Crystal; Space group; Method; Remark; Result; expt.
SbB7P6As2; P3m1, #156; r2SCAN; -; "density 4.037 g cm⁻³; average distance from each atom to its closest neighbor 2.019 Å; lattice parameter a 3.208 Å; lattice parameter c 24.60 Å; ⟨d_NN⟩ (Sb site, 4-fold coordination) 3.072 Å"; -
SrPbAl4O8; Pmn21; r2SCAN; -; "density 4.50 g cm⁻³; cohesive energy E_c 5.98 eV atom⁻¹"; -
glassy La2O3–TiO2 (68.1 mol% La2O3, 31.9 mol% TiO2); -; r2SCAN+rVV10; a learned potential made the glass; "density 5.905 g cm⁻³; Young's modulus 79.871 GPa; mean cation coordination number 6.430; average bond length 2.391 Å; energy of formation ΔE_f -3.651 eV atom⁻¹"; -
AlO(OH); Cmc21; r2SCAN+rVV10; -; "density 3.14 g cm⁻³; formation energy with respect to competing phases 14 meV per atom; cohesive energy E_c 5.48 eV atom⁻¹"; AlO(OH) (diaspore, α, Pnma): density = 3400 kg/m³ (298 K)
Li2Zn6FeAlO8(CO3)2; Pc, #7; r2SCAN+U; -; "density 4.31 g cm⁻³; formation energy with respect to competing phases 53 meV per atom"; -
LiGaCl3Br; P1; PBEsol; -; "density 2.564 g cm⁻³; ⟨d_NN⟩ (Li site, 4-fold coordination) 2.416 Å"; -
Ca2In2O5 (calcium indium oxide); Ima2, #46; r2SCAN; -; density 5.08 g cm⁻³; -
Hf2ZrO5Se; P21/c, #14; r2SCAN+rVV10; -; "density 8.86 g cm⁻³; formation energy with respect to competing phases 32 meV per atom; cohesive energy E_c 7.47 eV atom⁻¹"; -